Simulation summary

Mg2Er (I41/amd); r2SCAN; unit cell volume 310.6 Å³; number of formula units Z 4; volume per atom 25.88 Å³
MnRhCoGe (F-43m); r2SCAN-L; volume of the unit cell (Z = 4) 207.2 Å³
titanium vanadium niobium nitride (TiVNb<sub>2</sub>N<sub>2</sub>) (Imm2); PET-OMAD-S (machine-learned potential); unit cell volume (12 atoms) 149.3 Å³; volume per atom 12.45 Å³
Ca<sub>3</sub>Zn<sub>2</sub>Cd<sub>2</sub> intermetallic (Immm); HSE06; conventional cell volume (14 atoms) 378.9 Å³
SrSn2As2 (R-3m); r2SCAN+rVV10; cell volume V (hexagonal axes) 414.3 Å³; number of formula units Z 3
lead ruthenium bismuth oxide (Pb<sub>2</sub>RuBiO<sub>6</sub>) (P2<sub>1</sub>/c); SevenNet-l3i5 (machine-learned potential) (remark: not the ground state); cell volume (Z = 2) 296.0 Å³
sellaite (magnesium difluoride); PET-OMat (a learned potential that was trained on PBE), at its own relaxed structure and not DFT's; volume of the conventional unit cell 68.16 Å³; number of atoms in the cell 6
ZnO (Pm-3n); r2SCAN; unit cell volume (Z = 6) 173.8 Å³
PdPtTe2Se2 (P2/m); PET-OMat-S (machine-learned potential); conventional cell volume (Z = 1) 141.6 Å³
MnFe<sub>2</sub>PtCo<sub>2</sub> intermetallic (Cmmm); PBEsol; cell volume V (Z = 2) 145.8 Å³; volume per atom 12.15 Å³
Pt<sub>4</sub>NiGa intermetallic (Cmmm); PET-OMat-S (machine-learned potential); unit cell volume 174.7 Å³; number of formula units Z 2
C<sub>20</sub>H<sub>16</sub>Cl<sub>4</sub>Cu<sub>4</sub>As<sub>4</sub> (P-1); r2SCAN+D3(BJ); conventional cell volume (Z = 1) 607.7 Å³; volume per atom 12.66 Å³
strontium gallium sulfide (Cccm); r2SCAN; volume of the conventional unit cell 668.6 Å³; number of formula units Z 4
calcium manganese vanadium oxide (Ca<sub>2</sub>MnVO<sub>6</sub>) (P4/mmm); PET-OMat-S (machine-learned potential); unit cell volume 112.6 Å³; number of atoms in the cell 10; volume per atom 11.26 Å³
strontium manganese niobium oxide (Sr<sub>2</sub>MnNbO<sub>6</sub>) (I4/m); r2SCAN+U; volume of the conventional unit cell (Z = 2) 250.2 Å³
Cr3Si-type trimolybdenum silicide; r2SCAN; volume of the unit cell 116.6 Å³; number of formula units Z 2